Task: estimate the HSE06 hybrid DFT result for a neutral Sc-on-In antisite (10-fold site) in Sc$_{3}$Co$_{2}$In$_{4}$ (space group No. 174) (27-atom cell).
Answer: near-Fermi-level density of states (DOS, window half-width ≈ 0.4 eV) 0.330 states/eV per atom, near-E$_{F}$ spin polarization 0.68 %, cell spin magnetic moment 2.832 μ_B and max. atomic spin moment m$_{s}$ 1.583 μ_B

Task: estimate the r2SCAN meta-GGA result for the (10-11) facet of D019 Fe$_{3}$Ge (space group No. 194) (2 Fe termination above FeGe).
Answer: direction-averaged surface stress (tensile positive) 0.8 N/m

Task: estimate the r2SCAN+rVV10 with HSE06 band edges result for fluorite-type PrH$_{2}$(110) on a hexagonal CaP(10-10) substrate (remark: this method failed a lab check: a barrier's change between two metals on one substrate; 4f levels left out).
Answer: n-type Schottky barrier 0.10 eV and p-type Schottky barrier 0.92 eV

Task: estimate the HSE06 hybrid DFT result for the (111) surface of Zn2Te3O8 (space group C2/c) (ending in Te over ZnO3, from the bulk band edges).
Answer: surface ionization potential 7.0 eV